Computed values

Na3As-type Li₃P / HSE06 + spin-orbit coupling / undoped electrical conductivity over relaxation time at 900 K: 0.0032 ×10¹⁸ per Ω m s
MgGe(PO₄)₂ [C2/m], 600 K / r²SCAN / median phonon group velocity (heat-carrying modes, κ_max direction): 3.6 km/s / median τph (heat carriers, highest-κ direction): 2.2 ps
Lu₁₀CuAu [I4/mmm], +2.4% [001] uniaxial strain, lateral dimensions fixed / PET-OMAD-S (machine-learned potential) / lowest optical phonon frequency at Γ (imaginary shown as negative): 42.78 cm-1
MgPdPtZn [F-43m] / r²SCAN / small-sphere absorption in water over the 400–700 nm range: 26 μm²/μm³ / small-sphere absorption in water over the 700–1350 nm range: 4.3 μm²/μm³
V₁₂RhSi₃ [Pmmm] / r²SCAN / elastic stiffness constant C11: 347 GPa / elastic stiffness constant C12: 139 GPa / elastic stiffness constant C13: 151 GPa / elastic stiffness constant C22: 371 GPa / elastic stiffness constant C23: 131 GPa / elastic stiffness constant C33: 365 GPa
InAsF₆ [R-3] / r²SCAN / electron–LO-phonon coupling constant αe: 8.96 / dimensionless Fröhlich hole–phonon coupling constant: 22.7 / average LO phonon energy: 20 meV
Ga₅As₃S₃ [Pmm2], negative charge carriers (e⁻) / HSE06 + spin-orbit coupling / absolute Seebeck coefficient S(T = 900 K) at doping level N = 1e+18 cm⁻³: -476 μV K⁻¹ / absolute Seebeck coefficient S(T = 900 K) at doping level N = 1e+19 cm⁻³: -289 μV K⁻¹ / absolute Seebeck coefficient S(T = 900 K) at doping level N = 1e+20 cm⁻³: -145 μV K⁻¹
Be₂Si₂NAs₃ [C2] / HSE06+BSE / median optical transition energy E_med: 4.792 eV